Calculated properties

We ran r²SCAN+rVV10 on monoclinic RbKCdI₄ in P2₁/m and found that its energy above hull is 15 meV/atom, its cohesive energy is 2.55 eV/atom, its density is 4.08 g/cm³ and its formation energy with spin-orbit coupling is -1.262 eV/atom.
When orthorhombic ZrSn₂Se₄ in Pbam is calculated with r²SCAN+rVV10, the energy above hull is 38 meV/atom, the cohesive energy is 4.30 eV/atom, the density is 5.37 g/cm³ and the formation energy with spin-orbit coupling is -0.904 eV/atom.
We ran r²SCAN on monoclinic BeAt₂O₆ in P2₁ and found that its energy above hull is 82 meV/atom, its density is 7.06 g/cm³ and its formation energy with spin-orbit coupling is -0.714 eV/atom.
We ran r²SCAN on orthorhombic CrSiAsO in Pmc2₁ and found that its energy above hull is 439 meV/atom, its cohesive energy is 4.37 eV/atom and its density is 4.45 g/cm³.
When triclinic ordered Cs₀.₅Rb₀.₅CoBr₄ in P1̄ is calculated with r²SCAN+U+rVV10, the energy above hull is 130 meV/atom and the density is 3.83 g/cm³.
We ran r²SCAN on Ba8SrCa3W4O24 in P-1 and found that its energy above hull is 2 meV/atom, its cohesive energy is 6.16 eV/atom, its density is 6.68 g/cm³ and its formation energy with spin-orbit coupling is -3.045 eV/atom.
When orthorhombic GaVO₄ in Cmcm is calculated with r²SCAN, the energy above hull is 0.0 meV/atom, the cohesive energy is 5.48 eV/atom and the density is 4.46 g/cm³.
We ran r²SCAN+rVV10 on monoclinic TlP₂ in P2₁/c and found that its energy above hull is 7 meV/atom, its cohesive energy is 3.20 eV/atom, its density is 5.82 g/cm³ and its formation energy with spin-orbit coupling is -0.022 eV/atom.
When orthorhombic Tb(HSeO₃)(SeO₃)·2H₂O in P2₁2₁2₁ is calculated with r²SCAN+rVV10 (remark: 4f levels left out), the energy above hull is 0.0 meV/atom and the density is 4.14 g/cm³.
We ran r²SCAN+rVV10 on dehydroxylated pyrophyllite (Al2Si4O11) in P-1 and found that its energy above hull is 56 meV/atom, its cohesive energy is 6.52 eV/atom and its density is 2.62 g/cm³.
We ran r²SCAN on triclinic AuPuF₆ in P1̄ and found that its energy above hull is 56 meV/atom, its cohesive energy is 4.26 eV/atom, its density is 8.63 g/cm³ and its formation energy with spin-orbit coupling is -2.785 eV/atom.
When tetragonal Sr₂SmCu₂NbO₈ in I4/mcm is calculated with r²SCAN+U (remark: 4f levels left out), the energy above hull is 0.0 meV/atom, the density is 6.39 g/cm³ and the net moment without 4f moments is 0.00 μB per formula unit.
We ran r²SCAN on tetragonal LaAgOSe in P4/nmm and found that its energy above hull is 0.0 meV/atom, its cohesive energy is 5.26 eV/atom and its density is 7.07 g/cm³.
When monoclinic HgNF in P2₁/c is calculated with r²SCAN+rVV10, the energy above hull is 101 meV/atom, the cohesive energy is 2.97 eV/atom, the density is 6.52 g/cm³ and the formation energy with spin-orbit coupling is -0.825 eV/atom.
We ran r²SCAN on rhombohedral ordered Cs₀.₅K₀.₅ReO₄ in R3̄m and found that its energy above hull is 25 meV/atom, its cohesive energy is 5.31 eV/atom, its density is 4.83 g/cm³ and its formation energy with spin-orbit coupling is -2.019 eV/atom.
When Sr3YFe2O8 in Cm is calculated with r²SCAN+U, the energy above hull is 42 meV/atom and the density is 5.35 g/cm³.